DFT results

r²SCAN gives CaNiCuP2 (calcium nickel copper phosphide) in I-4m2 a real permittivity ε′ at 633 nm of -1.1 and an ε2 at 633 nm of 11.

r²SCAN predicts that the Hf-Zn compound Hf4Zn in I4/mmm has a real permittivity ε′ at 633 nm of 0.46 and an ε2 at 633 nm of 18.